Simulation summary

We ran HSE06 on conduction electrons in Al2Mo3O12 (Pbcn) (remark: The electrons are so heavy that they may hop rather than move in bands, which the calculation assumes) and found that its Seebeck coefficient S at room temperature and doping concentration 1e+18 cm⁻³ is -737 μV K⁻¹, its Seebeck coefficient S at room temperature and doping concentration 1e+19 cm⁻³ is -539 μV K⁻¹, its Seebeck coefficient S at room temperature and doping concentration 1e+20 cm⁻³ is -341 μV K⁻¹ and its Seebeck coefficient S at room temperature and doping concentration 1e+21 cm⁻³ is -150 μV K⁻¹. We ran HSE06 + spin-orbit coupling on holes in ScRh3C (Pm-3m) and found that its Seebeck coefficient S at room temperature and doping concentration 1e+18 cm⁻³ is -3 μV K⁻¹, its Seebeck coefficient S at room temperature and doping concentration 1e+19 cm⁻³ is 2 μV K⁻¹, its Seebeck coefficient S at room temperature and doping concentration 1e+20 cm⁻³ is 52 μV K⁻¹ and its Seebeck coefficient S at room temperature and doping concentration 1e+21 cm⁻³ is 54 μV K⁻¹. When conduction electrons in Be2Sn2AsP3 (C2) is calculated with r²SCAN + spin-orbit coupling (remark: The undoped crystal's own electrons and holes change the coefficient by 10 μV/K or more up to 10¹⁸ per cm³ at 900 K, and the second set's often at heavier doping and lower temperature too. Those values hang on the gap, and on giving electrons and holes the same relaxation time. r2SCAN usually makes a gap too narrow. HSE06 gives these bands a gap of 1.44 eV), the Seebeck coefficient S at room temperature and doping concentration 1e+18 cm⁻³ is -456 μV K⁻¹, the Seebeck coefficient S at room temperature and doping concentration 1e+19 cm⁻³ is -262 μV K⁻¹, the Seebeck coefficient S at room temperature and doping concentration 1e+20 cm⁻³ is -97 μV K⁻¹ and the Seebeck coefficient S at room temperature and doping concentration 1e+21 cm⁻³ is -39 μV K⁻¹. We ran r²SCAN + spin-orbit coupling on holes in Y4C7 (P21/c) (remark: The undoped crystal's own electrons and holes change the coefficient by 10 μV/K or more up to 10¹⁹ per cm³ at 900 K, and the second set's often at heavier doping and lower temperature too. Those values hang on the gap, and on giving electrons and holes the same relaxation time. r2SCAN usually makes a gap too narrow. HSE06 gives these bands a gap of 1.19 eV) and found that its Seebeck coefficient S at room temperature and doping concentration 1e+18 cm⁻³ is 474 μV K⁻¹, its Seebeck coefficient S at room temperature and doping concentration 1e+19 cm⁻³ is 284 μV K⁻¹ and its Seebeck coefficient S at room temperature and doping concentration 1e+20 cm⁻³ is 137 μV K⁻¹. We ran HSE06 + spin-orbit coupling on conduction electrons in double perovskite Ca2ScTaO6 and found that its Seebeck coefficient S at room temperature and doping concentration 1e+18 cm⁻³ is -485 μV K⁻¹, its Seebeck coefficient S at room temperature and doping concentration 1e+19 cm⁻³ is -292 μV K⁻¹, its Seebeck coefficient S at room temperature and doping concentration 1e+20 cm⁻³ is -140 μV K⁻¹ and its Seebeck coefficient S at room temperature and doping concentration 1e+21 cm⁻³ is -81 μV K⁻¹. We ran HSE06 + spin-orbit coupling on holes in tetragonal Na3PS4 (P-42_1c) and found that its Seebeck coefficient S at room temperature and doping concentration 1e+18 cm⁻³ is 588 μV K⁻¹, its Seebeck coefficient S at room temperature and doping concentration 1e+19 cm⁻³ is 392 μV K⁻¹, its Seebeck coefficient S at room temperature and doping concentration 1e+20 cm⁻³ is 211 μV K⁻¹ and its Seebeck coefficient S at room temperature and doping concentration 1e+21 cm⁻³ is 81 μV K⁻¹. We ran r²SCAN + spin-orbit coupling on conduction electrons in AgZnInF6 (P-31c) and found that its Seebeck coefficient S at room temperature and doping concentration 1e+18 cm⁻³ is -403 μV K⁻¹, its Seebeck coefficient S at room temperature and doping concentration 1e+19 cm⁻³ is -210 μV K⁻¹ and its Seebeck coefficient S at room temperature and doping concentration 1e+20 cm⁻³ is -66 μV K⁻¹. We ran HSE06 + spin-orbit coupling on electrons in Cd4SeS3 (Pmn21) and found that its Seebeck coefficient S at room temperature and doping concentration 1e+18 cm⁻³ is -260 μV K⁻¹, its Seebeck coefficient S at room temperature and doping concentration 1e+19 cm⁻³ is -98 μV K⁻¹ and its Seebeck coefficient S at room temperature and doping concentration 1e+20 cm⁻³ is -26 μV K⁻¹. We ran r²SCAN + spin-orbit coupling on holes in high-temperature Ru2Ge3 (remark: The undoped crystal's own electrons and holes change the coefficient by 10 μV/K or more up to 10¹⁸ per cm³ at 600 K and up to 10¹⁹ at 900 K, and the second set's often at heavier doping and lower temperature too. Those values hang on the gap, and on giving electrons and holes the same relaxation time. HSE06 gives these bands a gap of 0.78 eV) and found that its Seebeck coefficient S at room temperature and doping concentration 1e+18 cm⁻³ is 351 μV K⁻¹, its Seebeck coefficient S at room temperature and doping concentration 1e+19 cm⁻³ is 166 μV K⁻¹ and its Seebeck coefficient S at room temperature and doping concentration 1e+20 cm⁻³ is 47 μV K⁻¹. We ran HSE06 + spin-orbit coupling on conduction electrons in TiMo2Se4S2 (P3m1) and found that its Seebeck coefficient S at room temperature and doping concentration 1e+18 cm⁻³ is -24 μV K⁻¹, its Seebeck coefficient S at room temperature and doping concentration 1e+19 cm⁻³ is -51 μV K⁻¹, its Seebeck coefficient S at room temperature and doping concentration 1e+20 cm⁻³ is -188 μV K⁻¹ and its Seebeck coefficient S at room temperature and doping concentration 1e+21 cm⁻³ is -75 μV K⁻¹. We ran HSE06 + spin-orbit coupling on holes in HfGeO4 (I41/a) and found that its Seebeck coefficient S at room temperature and doping concentration 1e+18 cm⁻³ is 750 μV K⁻¹, its Seebeck coefficient S at room temperature and doping concentration 1e+19 cm⁻³ is 552 μV K⁻¹, its Seebeck coefficient S at room temperature and doping concentration 1e+20 cm⁻³ is 355 μV K⁻¹ and its Seebeck coefficient S at room temperature and doping concentration 1e+21 cm⁻³ is 173 μV K⁻¹. When holes in RbCaAs (P4/nmm) is calculated with r²SCAN + spin-orbit coupling, the Seebeck coefficient S at room temperature and doping concentration 1e+18 cm⁻³ is 735 μV K⁻¹, the Seebeck coefficient S at room temperature and doping concentration 1e+19 cm⁻³ is 537 μV K⁻¹, the Seebeck coefficient S at room temperature and doping concentration 1e+20 cm⁻³ is 341 μV K⁻¹ and the Seebeck coefficient S at room temperature and doping concentration 1e+21 cm⁻³ is 162 μV K⁻¹. We ran r²SCAN + spin-orbit coupling on conduction electrons in CaP7 (P2_1/c) (remark: The undoped crystal's own electrons and holes change the coefficient by 10 μV/K or more up to 10¹⁸ per cm³ at 900 K, and the second set's often at heavier doping and lower temperature too. Those values hang on the gap, and on giving electrons and holes the same relaxation time. r2SCAN usually makes a gap too narrow. HSE06 gives these bands a gap of 1.62 eV) and found that its Seebeck coefficient S at room temperature and doping concentration 1e+18 cm⁻³ is -504 μV K⁻¹, its Seebeck coefficient S at room temperature and doping concentration 1e+19 cm⁻³ is -308 μV K⁻¹, its Seebeck coefficient S at room temperature and doping concentration 1e+20 cm⁻³ is -136 μV K⁻¹ and its Seebeck coefficient S at room temperature and doping concentration 1e+21 cm⁻³ is -47 μV K⁻¹. When holes in Zn3O(SO4)2 (P2_1/m) is calculated with HSE06 + spin-orbit coupling, the Seebeck coefficient S at room temperature and doping concentration 1e+18 cm⁻³ is 620 μV K⁻¹, the Seebeck coefficient S at room temperature and doping concentration 1e+19 cm⁻³ is 422 μV K⁻¹, the Seebeck coefficient S at room temperature and doping concentration 1e+20 cm⁻³ is 231 μV K⁻¹ and the Seebeck coefficient S at room temperature and doping concentration 1e+21 cm⁻³ is 72 μV K⁻¹. We ran HSE06 + spin-orbit coupling on conduction electrons in chalcopyrite NaPN2 (I-42d) and found that its Seebeck coefficient S at room temperature and doping concentration 1e+18 cm⁻³ is -477 μV K⁻¹, its Seebeck coefficient S at room temperature and doping concentration 1e+19 cm⁻³ is -282 μV K⁻¹, its Seebeck coefficient S at room temperature and doping concentration 1e+20 cm⁻³ is -112 μV K⁻¹ and its Seebeck coefficient S at room temperature and doping concentration 1e+21 cm⁻³ is -29 μV K⁻¹. We ran HSE06 + spin-orbit coupling on electrons in C14H12CdN8S2 (P-1) (remark: The electrons are so heavy that they may hop rather than move in bands, which the calculation assumes) and found that its Seebeck coefficient S at room temperature and doping concentration 1e+18 cm⁻³ is -703 μV K⁻¹, its Seebeck coefficient S at room temperature and doping concentration 1e+19 cm⁻³ is -505 μV K⁻¹, its Seebeck coefficient S at room temperature and doping concentration 1e+20 cm⁻³ is -306 μV K⁻¹ and its Seebeck coefficient S at room temperature and doping concentration 1e+21 cm⁻³ is -106 μV K⁻¹. When conduction electrons in HfAuIn (F-43m) is calculated with HSE06 + spin-orbit coupling, the Seebeck coefficient S at room temperature and doping concentration 1e+18 cm⁻³ is -486 μV K⁻¹, the Seebeck coefficient S at room temperature and doping concentration 1e+19 cm⁻³ is -291 μV K⁻¹, the Seebeck coefficient S at room temperature and doping concentration 1e+20 cm⁻³ is -118 μV K⁻¹ and the Seebeck coefficient S at room temperature and doping concentration 1e+21 cm⁻³ is -32 μV K⁻¹. We ran HSE06 + spin-orbit coupling on conduction electrons in Na2Sn(C2O4)2 (C2/c) and found that its Seebeck coefficient S at room temperature and doping concentration 1e+18 cm⁻³ is -684 μV K⁻¹, its Seebeck coefficient S at room temperature and doping concentration 1e+19 cm⁻³ is -485 μV K⁻¹, its Seebeck coefficient S at room temperature and doping concentration 1e+20 cm⁻³ is -287 μV K⁻¹ and its Seebeck coefficient S at room temperature and doping concentration 1e+21 cm⁻³ is -97 μV K⁻¹. When conduction electrons in Bi2Ti2O7 (Fd-3m) is calculated with r²SCAN + spin-orbit coupling, the Seebeck coefficient S at room temperature and doping concentration 1e+18 cm⁻³ is -659 μV K⁻¹, the Seebeck coefficient S at room temperature and doping concentration 1e+19 cm⁻³ is -461 μV K⁻¹, the Seebeck coefficient S at room temperature and doping concentration 1e+20 cm⁻³ is -271 μV K⁻¹ and the Seebeck coefficient S at room temperature and doping concentration 1e+21 cm⁻³ is -116 μV K⁻¹. We ran r²SCAN + spin-orbit coupling on holes in Ca6TiO8 (Fm-3m) and found that its Seebeck coefficient S at room temperature and doping concentration 1e+18 cm⁻³ is 721 μV K⁻¹, its Seebeck coefficient S at room temperature and doping concentration 1e+19 cm⁻³ is 524 μV K⁻¹, its Seebeck coefficient S at room temperature and doping concentration 1e+20 cm⁻³ is 330 μV K⁻¹ and its Seebeck coefficient S at room temperature and doping concentration 1e+21 cm⁻³ is 164 μV K⁻¹. We ran HSE06 + spin-orbit coupling on conduction electrons in Ba3Ca2Si2N6 (C2/c) and found that its Seebeck coefficient S at room temperature and doping concentration 1e+18 cm⁻³ is -417 μV K⁻¹, its Seebeck coefficient S at room temperature and doping concentration 1e+19 cm⁻³ is -226 μV K⁻¹ and its Seebeck coefficient S at room temperature and doping concentration 1e+20 cm⁻³ is -77 μV K⁻¹. When conduction electrons in Sb2O2(SO4) (P2_12_12) is calculated with r²SCAN + spin-orbit coupling, the Seebeck coefficient S at room temperature and doping concentration 1e+18 cm⁻³ is -590 μV K⁻¹, the Seebeck coefficient S at room temperature and doping concentration 1e+19 cm⁻³ is -394 μV K⁻¹, the Seebeck coefficient S at room temperature and doping concentration 1e+20 cm⁻³ is -210 μV K⁻¹ and the Seebeck coefficient S at room temperature and doping concentration 1e+21 cm⁻³ is -89 μV K⁻¹. When electrons in TlSb4F13 (I-4) is calculated with HSE06 + spin-orbit coupling, the Seebeck coefficient S at room temperature and doping concentration 1e+18 cm⁻³ is -542 μV K⁻¹, the Seebeck coefficient S at room temperature and doping concentration 1e+19 cm⁻³ is -346 μV K⁻¹, the Seebeck coefficient S at room temperature and doping concentration 1e+20 cm⁻³ is -165 μV K⁻¹ and the Seebeck coefficient S at room temperature and doping concentration 1e+21 cm⁻³ is -73 μV K⁻¹. We ran r²SCAN + spin-orbit coupling on electrons in Sr6Te3SeS2 (C2/m) and found that its Seebeck coefficient S at room temperature and doping concentration 1e+18 cm⁻³ is -490 μV K⁻¹, its Seebeck coefficient S at room temperature and doping concentration 1e+19 cm⁻³ is -294 μV K⁻¹, its Seebeck coefficient S at room temperature and doping concentration 1e+20 cm⁻³ is -121 μV K⁻¹ and its Seebeck coefficient S at room temperature and doping concentration 1e+21 cm⁻³ is -26 μV K⁻¹. When holes in LiYW2O8 (P2/c) is calculated with HSE06 + spin-orbit coupling, the Seebeck coefficient S at room temperature and doping concentration 1e+18 cm⁻³ is 662 μV K⁻¹, the Seebeck coefficient S at room temperature and doping concentration 1e+19 cm⁻³ is 464 μV K⁻¹, the Seebeck coefficient S at room temperature and doping concentration 1e+20 cm⁻³ is 270 μV K⁻¹ and the Seebeck coefficient S at room temperature and doping concentration 1e+21 cm⁻³ is 110 μV K⁻¹. We ran HSE06 + spin-orbit coupling on holes in trirutile-type Bi2MgO6 and found that its Seebeck coefficient S at room temperature and doping concentration 1e+18 cm⁻³ is 554 μV K⁻¹, its Seebeck coefficient S at room temperature and doping concentration 1e+19 cm⁻³ is 357 μV K⁻¹ and its Seebeck coefficient S at room temperature and doping concentration 1e+20 cm⁻³ is 173 μV K⁻¹. We ran HSE06 + spin-orbit coupling on electrons in Pt2GeO6 (C2/m) and found that its Seebeck coefficient S at room temperature and doping concentration 1e+18 cm⁻³ is -503 μV K⁻¹, its Seebeck coefficient S at room temperature and doping concentration 1e+19 cm⁻³ is -307 μV K⁻¹, its Seebeck coefficient S at room temperature and doping concentration 1e+20 cm⁻³ is -133 μV K⁻¹ and its Seebeck coefficient S at room temperature and doping concentration 1e+21 cm⁻³ is -53 μV K⁻¹. We ran r²SCAN + spin-orbit coupling on holes in TlBa2SbO6 (Fm-3m) (remark: The undoped crystal's own electrons and holes change the coefficient by 10 μV/K or more up to 10¹⁹ per cm³ at 300 K, up to 10²⁰ at 600 K and up to 10²¹ at 900 K, and the second set's often at heavier doping and lower temperature too. Those values, of which some even have their sign reversed, hang on the gap, and on giving electrons and holes the same relaxation time. r2SCAN usually makes a gap too narrow. HSE06 gives these bands a gap of 1.10 eV) and found that its Seebeck coefficient S at room temperature and doping concentration 1e+18 cm⁻³ is 118 μV K⁻¹, its Seebeck coefficient S at room temperature and doping concentration 1e+19 cm⁻³ is 538 μV K⁻¹, its Seebeck coefficient S at room temperature and doping concentration 1e+20 cm⁻³ is 357 μV K⁻¹ and its Seebeck coefficient S at room temperature and doping concentration 1e+21 cm⁻³ is 172 μV K⁻¹. We ran r²SCAN + spin-orbit coupling on conduction electrons in AlRhO3 (P6_3/mmc) and found that its Seebeck coefficient S at room temperature and doping concentration 1e+18 cm⁻³ is -690 μV K⁻¹, its Seebeck coefficient S at room temperature and doping concentration 1e+19 cm⁻³ is -492 μV K⁻¹, its Seebeck coefficient S at room temperature and doping concentration 1e+20 cm⁻³ is -297 μV K⁻¹ and its Seebeck coefficient S at room temperature and doping concentration 1e+21 cm⁻³ is -125 μV K⁻¹. We ran r²SCAN + spin-orbit coupling on holes in In2GeTe4 (I-4) (remark: The undoped crystal's own electrons and holes change the coefficient by 10 μV/K or more up to 10¹⁸ per cm³ at 600 K and up to 10¹⁹ at 900 K, and the second set's often at heavier doping and lower temperature too. Those values, of which some even have their sign reversed, hang on the gap, and on giving electrons and holes the same relaxation time. r2SCAN usually makes a gap too narrow. HSE06 gives these bands a gap of 0.99 eV) and found that its Seebeck coefficient S at room temperature and doping concentration 1e+18 cm⁻³ is 606 μV K⁻¹, its Seebeck coefficient S at room temperature and doping concentration 1e+19 cm⁻³ is 410 μV K⁻¹, its Seebeck coefficient S at room temperature and doping concentration 1e+20 cm⁻³ is 228 μV K⁻¹ and its Seebeck coefficient S at room temperature and doping concentration 1e+21 cm⁻³ is 67 μV K⁻¹. We ran HSE06 + spin-orbit coupling on electrons in Ti3Ni4Sb4 (I-42m) and found that its Seebeck coefficient S at room temperature and doping concentration 1e+18 cm⁻³ is -534 μV K⁻¹, its Seebeck coefficient S at room temperature and doping concentration 1e+19 cm⁻³ is -338 μV K⁻¹, its Seebeck coefficient S at room temperature and doping concentration 1e+20 cm⁻³ is -164 μV K⁻¹ and its Seebeck coefficient S at room temperature and doping concentration 1e+21 cm⁻³ is -55 μV K⁻¹. When conduction electrons in Sr2InTaO6 (I4/m) is calculated with r²SCAN + spin-orbit coupling, the Seebeck coefficient S at room temperature and doping concentration 1e+18 cm⁻³ is -510 μV K⁻¹, the Seebeck coefficient S at room temperature and doping concentration 1e+19 cm⁻³ is -315 μV K⁻¹, the Seebeck coefficient S at room temperature and doping concentration 1e+20 cm⁻³ is -138 μV K⁻¹ and the Seebeck coefficient S at room temperature and doping concentration 1e+21 cm⁻³ is -55 μV K⁻¹.